Simulation summary

r2SCAN run on Ni₆MnCr (P4/mmm) finished: E_hull = 18 meV per atom, atomization energy per atom = 4.41 eV atom⁻¹, total density of states (TDOS) at E_F = 0.79 per eV per atom, Sommerfeld constant without mass enhancement = 14.88 mJ/(mol K²), density = 8.62 g cm⁻³
r²SCAN+rVV10 run on Au₃Ni₃Te₈ (R3̄m) finished: E_hull = 75 meV per atom, atomization energy per atom = 3.41 eV atom⁻¹, total density of states (TDOS) at E_F = 0.57 per eV per atom, Sommerfeld constant without mass enhancement = 18.9 mJ/(mol K²), density = 8.60 g cm⁻³, SOC-corrected formation energy = -0.103 eV atom⁻¹
r2SCAN run on 9R-barium rhodate (BaRhO3) finished: E_hull = 7 meV per atom, atomization energy per atom = 5.06 eV atom⁻¹, total density of states (TDOS) at E_F = 0.26 per eV per atom, Sommerfeld constant without mass enhancement = 3.05 mJ/(mol K²), density = 6.85 g cm⁻³
r2SCAN run on PdBa₂ (Pnma) finished: E_hull = 81 meV per atom, atomization energy per atom = 3.10 eV atom⁻¹, total density of states (TDOS) at E_F = 0.77 per eV per atom, Sommerfeld constant without mass enhancement = 5.43 mJ/(mol K²), density = 5.56 g cm⁻³
r2SCAN run on IrHfGe (P6̄2m) finished: E_hull = 9 meV per atom, atomization energy per atom = 6.67 eV atom⁻¹, total density of states (TDOS) at E_F = 0.52 per eV per atom, Sommerfeld constant without mass enhancement = 3.72 mJ/(mol K²), density = 14.99 g cm⁻³, SOC-corrected formation energy = -0.880 eV atom⁻¹
r2SCAN run on Fe₂CaGe₃ (Cmcm) finished: E_hull = 167 meV per atom, atomization energy per atom = 3.99 eV atom⁻¹, total density of states (TDOS) at E_F = 0.17 per eV per atom, Sommerfeld constant without mass enhancement = 2.40 mJ/(mol K²), density = 6.09 g cm⁻³
r2SCAN run on TlAgCd2F8 (Pmmm) finished: E_hull = 30 meV per atom, atomization energy per atom = 3.27 eV atom⁻¹, total density of states (TDOS) at E_F = 0.11 per eV per atom, Sommerfeld constant without mass enhancement = 3.1 mJ/(mol K²), density = 7.00 g cm⁻³, SOC-corrected formation energy = -2.076 eV atom⁻¹
r2SCAN run on Pd₃CaSb (Imma) finished: E_hull = 84 meV per atom, atomization energy per atom = 4.03 eV atom⁻¹, total density of states (TDOS) at E_F = 0.27 per eV per atom, Sommerfeld constant without mass enhancement = 3.20 mJ/(mol K²), density = 8.07 g cm⁻³, SOC-corrected formation energy = -0.637 eV atom⁻¹
r2SCAN run on AgPd₅Ba₈ (I4̄) finished: E_hull = 27 meV per atom, atomization energy per atom = 3.29 eV atom⁻¹, total density of states (TDOS) at E_F = 0.66 per eV per atom, Sommerfeld constant without mass enhancement = 21.8 mJ/(mol K²), density = 5.96 g cm⁻³
r2SCAN run on PdPt2Ga2 (C2/m) finished: E_hull = 42 meV per atom, atomization energy per atom = 4.85 eV atom⁻¹, total density of states (TDOS) at E_F = 0.25 per eV per atom, Sommerfeld constant without mass enhancement = 2.90 mJ/(mol K²), density = 13.3 g cm⁻³, SOC-corrected formation energy = -0.597 eV atom⁻¹
r²SCAN+rVV10 run on Bi₄Rh₄Sr₃ (I4̄3m) finished: E_hull = 99 meV per atom, atomization energy per atom = 4.07 eV atom⁻¹, total density of states (TDOS) at E_F = 0.42 per eV per atom, Sommerfeld constant without mass enhancement = 10.9 mJ/(mol K²), density = 8.86 g cm⁻³, SOC-corrected formation energy = -0.463 eV atom⁻¹
r2SCAN run on Lu2Pd2In (P4/mbm) finished: E_hull = 0.0 meV per atom, atomization energy per atom = 4.76 eV atom⁻¹, total density of states (TDOS) at E_F = 0.45 per eV per atom, Sommerfeld constant without mass enhancement = 5.30 mJ/(mol K²), density = 10.82 g cm⁻³
r2SCAN run on Ni₉CeSi₂ (I4₁/amd) finished: E_hull = 0.0 meV per atom, atomization energy per atom = 5.05 eV atom⁻¹, total density of states (TDOS) at E_F = 0.56 per eV per atom, Sommerfeld constant without mass enhancement = 15.8 mJ/(mol K²), density = 8.34 g cm⁻³
r2SCAN run on GaRh₂Fe₄Si (P4̄m2) finished: E_hull = 66 meV per atom, atomization energy per atom = 4.98 eV atom⁻¹, total density of states (TDOS) at E_F = 0.60 per eV per atom, Sommerfeld constant without mass enhancement = 11.36 mJ/(mol K²), density = 8.84 g cm⁻³
r2SCAN run on Ir₂AuS₄ (Fd3̄m) finished: E_hull = 87 meV per atom, atomization energy per atom = 4.60 eV atom⁻¹, total density of states (TDOS) at E_F = 0.70 per eV per atom, Sommerfeld constant without mass enhancement = 11.62 mJ/(mol K²), density = 9.23 g cm⁻³, SOC-corrected formation energy = -0.398 eV atom⁻¹
r2SCAN run on HfGe (P63/mmc) finished: E_hull = 38 meV per atom, atomization energy per atom = 5.78 eV atom⁻¹, total density of states (TDOS) at E_F = 0.12 per eV per atom, Sommerfeld constant without mass enhancement = 0.58 mJ/(mol K²), density = 10.61 g cm⁻³, SOC-corrected formation energy = -0.655 eV atom⁻¹